Computed values

We ran DFT-HSE06 on rhombohedral SnBi₂PtO₆ [#146] and found that its formation energy per atom is -0.8 eV per atom.